Task: estimate the HSE12s result for Li3SbTe4 (I-42m, no. 121).
Answer: calculated band gap 1.5 eV

Task: estimate the r2SCAN+rVV10 result for LaO(NO3) (Pcca).
Answer: quadrupole coupling size (N) 0.456 MHz and highest NQR line (N) 0.401 MHz